Simulation summary

Formula	Symmetry	System	Theory	Remark	Result
Cs3PuNb2O8	P-3m1	-	r²SCAN+U	-	shortest Nb–O bond length 1.79 Å; shortest Pu–O bond length 2.37 Å; shortest Cs–O bond length 2.84 Å
a-InGaZnO (atomic ratio In:Ga:Zn:O = 14.3:14.3:14.3:57.1)	-	-	r²SCAN+rVV10	a learned potential made the glass	average Born effective charge of Ga 2.91 e; average Born effective charge of In 3.24 e; average Born effective charge of O -2.06 e; average Born effective charge of Zn 2.13 e
Bi2GeTe4	R-3m	-	the study of doping limits (r²SCAN+rVV10, against HSE06's band edges)	-	n-type Fermi-level pinning position below the conduction band edge 0.58 eV; p-type pinning level E_pin − E_VBM 0.39 eV
Heusler ScPd2Al	-	(331) facet	DFT-LDA	-	electron work function 3.90 eV